## AgCuIn2Te4 (space group I-4), electrons
HSE06+SOC results
Seebeck coefficient at 900 K and a carrier concentration of 1e+18 cm⁻³: -338 μV K⁻¹
Seebeck coefficient at 900 K and a carrier concentration of 1e+19 cm⁻³: -178 μV K⁻¹
Seebeck coefficient at 900 K and a carrier concentration of 1e+20 cm⁻³: -115 μV K⁻¹

## Sn5Sr (space group P6/mmm, #191)
MACE-MPA-0 (machine-learned potential) results
atomic volume: 29 Å^3/atom

## tetragonal CsN3, temperature: 600, bands: hse06, carriers: holes, doping: 19
perturbation theory (r2SCAN) results
optical dielectric constant (AMSET input): 2.5

## anti-ThCr2Si2-type BiGd2O2, under uniaxial strain of +0.5% in the [001] direction
MACE-MPA-0 (machine-learned potential) results
atomic volume: 21 Å^3/atom

## an amorphous solid of 20.0% Na2O, 80.0% SiO2 by moles
r2SCAN+rVV10 results
remark: a learned potential made the glass; this method failed its lab check; its conductivities tend to be low
Allen–Feldman κ at 600 K: 0.915 W m⁻¹ K⁻¹

## InAg2Ge (space group P2_1/m, #11)
r2SCAN results
energy relative to the most stable decomposition products: 31 meV/atom
E_coh: 3.02 eV atom⁻¹
density of states at the Fermi level: 0.23 per eV per atom

## Sr4As3 (space group I-43d, #220)
r2SCAN+rVV10 results
As 4s orbital occupancy per atom: 1.8
centre of gravity of the occupied As 4s states with respect to the Fermi energy: -9.06 eV
As 4p orbital occupancy per atom: 4.8
centre of gravity of the occupied As 4p states with respect to the Fermi energy: -0.91 eV

## WO8P2 (space group C2/m, #12)
HSE06 results
theoretical E_gap: 3.6 eV

## C14H24Ag2F4O4S4 (space group P-1, #2)
r2SCAN+rVV10 results
stiffness coefficient c11: 21.6 GPa
stiffness coefficient c12: 10.1 GPa
stiffness coefficient c13: 12.0 GPa
stiffness coefficient c22: 28.8 GPa
stiffness coefficient c23: 12.9 GPa
stiffness coefficient c33: 32.0 GPa

## MgGeO3 (space group C2/m, #12)
r2SCAN results
crystal density: 4.44 g cm⁻³
energy relative to the most stable decomposition products: 8 meV/atom
E_coh: 5.17 eV atom⁻¹
expt.: MgGeO3 (ilmenite, R-3): density 4.97 g/cm³

## AgAl5Se8 (space group P-42m)
r2SCAN+SOC results
undoped electrical conductivity over relaxation time along the a axis at 900 K: 0.00016 ×10¹⁸ per Ω m s
σ_c/τ (undoped, 900 K): 3.9e-05 ×10¹⁸ per Ω m s

## SnSr3As4 (space group Pnma, #62)
r2SCAN+rVV10 results
EFG V_zz (Sn): 4.55 ×10²¹ V/m²
EFG asymmetry (Sn): 0.82

## CoBaF4 (space group Cmc2_1, #36)
r2SCAN+U results
magnetization M: 0.0 μB/atom

## Fe3W2Si (space group P6_3/mmc, #194), (10-10) slab, 12.2-Å-thick slab
HSE06 results
remark: doubtful
E_vac − E_F: 4.5 eV

## PdCrP (space group P-62m, #189), parallel magnetic moments
rVV10 results
atomic volume: 15 Å^3/atom

## MnF3·3H2O (space group P2_1/c, #14)
HSE06 results
theoretical E_gap: 3.4 eV

## K3CO3F (space group R-3c, #167), Cl_O
r2SCAN with HSE06 band edges results
ZPL position for electron capture by a center of charge +1: 3.18 eV
classical barrier for nonradiative electron capture in the +1 charge state: 0.01 eV

## CuTi2N (space group Cmcm, #63)
r2SCAN results
stiffness coefficient c44: 97.8 GPa
stiffness coefficient c55: 110 GPa
stiffness coefficient c66: 48.7 GPa

## TaPd9Al2 (space group P4/mmm)
r2SCAN results
minimum Pd–Al interatomic distance: 2.68 Å
shortest Pd–Pd bond length: 2.74 Å
minimum Ta–Pd interatomic distance: 2.74 Å

## amorphous Zn61Sn39 oxide
r2SCAN+rVV10 results
remark: a learned potential made the glass; this method failed its lab check; its conductivities tend to be low
Allen–Feldman κ at 600 K: 0.915 W m⁻¹ K⁻¹

## AlZnBa2 (space group R3m, #160)
BEEF-vdW results
theoretical E_gap: 0.0 eV

## AlCoY (space group Pnma, #62)
r2SCAN results
average atomic basin volume of yttrium from Bader analysis: 15.6 Å3
average atomic basin volume of cobalt from Bader analysis: 24.5 Å3
average atomic basin volume of aluminum from Bader analysis: 13.8 Å3

## SrCaMgP2 (space group Cmc21), at 300 K
r2SCAN+rVV10 results
phonon frequency at which cumulative κ_lat reaches 50% of the total: 53 cm⁻¹
phonon frequency at which cumulative κ_lat reaches 90% of the total: 185 cm⁻¹

## rock-salt CaO (space group Fm-3m, #225)
r2SCAN-L results
theoretical direct gap E_g,dir: 4.238 eV
expt.: smallest direct gap 6.88 eV (NaCl type, single crystal, 2 K, direct gap at X point)

## Li2RbCsBrCl3 (space group Cm, #8)
rSCAN results
theoretical E_gap: 5.1 eV

## Pd4CaSr2Sb3 (space group P-4m2, #115)
r2SCAN results
average net Bader charge per Sr atom: 1.42 e
average net Bader charge per Ca atom: 1.32 e
average net Bader charge per Pd atom: -0.79 e
average net Bader charge per Sb atom: -0.34 e

## Sn2Zn2Sb3As (space group C2, #5)
r2SCAN+SOC results
remark: The undoped crystal's own electrons and holes change the coefficient by 10 μV/K or more up to 10¹⁸ per cm³ at 300 K, up to 10¹⁹ at 600 K and up to 10²⁰ at 900 K, and the second set's often at heavier doping and lower temperature too. Those values, of which some even have their sign reversed, hang on the gap, and on giving electrons and holes the same relaxation time. r2SCAN usually makes a gap too narrow. HSE06 gives these bands a gap of 0.35 eV
undoped σ/τ along the least conducting axis at 300 K: 0.14 ×10¹⁸ per Ω m s
undoped σ/τ along the least conducting axis at 600 K: 0.77 ×10¹⁸ per Ω m s
undoped σ/τ along the least conducting axis at 900 K: 2.0 ×10¹⁸ per Ω m s

## Ag2PF8 (space group P-3m1, #164)
r2SCAN results
magnetization M: 0.0 μB/atom

## CdZn3Se4 (space group P-4m2), neutral Cd vacancy, Cd-rich
r2SCAN+rVV10 results
formation energy before relaxation: 3.74 eV

## Lu2MnSe4 (space group Fd-3m)
HSE06 results
theoretical E_gap: 2.1 eV

## rutile TiO2, Mg_i, at the chemical potential limit most favorable to the defect
r2SCAN with HSE06 band edges results
remark: further charges may be stable
charge-state +2 formation energy (E_F at the VB maximum): -4.31 eV
charge-state +1 formation energy (E_F at the VB maximum): -1.06 eV

## Sc2O2S (space group P-3m1, #164), conduction-band electrons
HSE06+SOC results
peak relaxation-time-normalized power factor at 300 K: 7.3 ×10¹⁰ W/(m K² s)
peak relaxation-time-normalized power factor at 600 K: 20 ×10¹⁰ W/(m K² s)
peak relaxation-time-normalized power factor at 900 K: 34 ×10¹⁰ W/(m K² s)